monoclinic O2 Se2 Sn1 Sr2 (C2/m, monoclinic), T/K = 300
functional: r²SCAN
cubic-to-harmonic force ratio in percent at classical thermal displacements: 18
percent 4-phonon contribution to τ⁻¹ of heat-carrying phonons: 11
percent of lattice heat conduction due to interband phonon tunneling: 4

ZrB₁₂/BP(110) Schottky contact
functional: r2SCAN with HSE06 band edges
remark: this method failed its lab check
φBn: 1.15 eV
φBp: 0.80 eV

monoclinic Co1 Ir1 La2 O6 (P2₁/c, monoclinic)
functional: r2SCAN+U
B/G ratio: 3.94
longitudinal sound velocity vL: 5.26 km s⁻¹
shear-wave speed cs: 2.29 km s⁻¹
average elastic wave velocity vm: 2.59 km s⁻¹
θD: 331 K
κL,min: 1.0 W m-1 K-1

antiperovskite Ti₃AlC, Al/Ti site exchange, charge: 0
functional: r²SCAN
formation energy of a pair of neighbouring anti-site defects: 2.40 eV

trigonal Ba1 Mg1 O8 Si2 Sr2 (P3̄m1, trigonal)
functional: r2SCAN with the gap of HSE06, with independent particles
film k at 365 nm: 0.00
n (film, λ = 365 nm): 1.79

hexagonal Mn3 Sc1 Si2 (P6/mmm, hexagonal)
functional: r²SCAN
reflectivity for light of wavelength 450 nm: 49 %
reflectivity for light of wavelength 550 nm: 53 %
reflectivity for light of wavelength 633 nm: 52 %
reflectivity for light of wavelength 650 nm: 51 %

chalcopyrite silver indium ditelluride
functional: r2SCAN + spin-orbit coupling
remark: The undoped crystal's own electrons and holes change the coefficient by 10 μV/K or more up to 10¹⁸ per cm³ at 600 K and up to 10¹⁹ at 900 K, and the second set's often at heavier doping and lower temperature too. Those values, of which some even have their sign reversed, hang on the gap, and on giving electrons and holes the same relaxation time. r2SCAN usually makes a gap too narrow. HSE06 gives these bands a gap of 0.79 eV
σ/τ (undoped, 300 K): 0.00031 ×10¹⁸ per Ω m s
σ/τ (undoped, 600 K): 0.047 ×10¹⁸ per Ω m s
σ/τ (undoped, 900 K): 0.31 ×10¹⁸ per Ω m s

monoclinic Nb2 Pt1 Se6 (C2/m, monoclinic), 3 GPa
functional: r2SCAN+D3(BJ)
theoretical VBM–CBM gap: 0.00 eV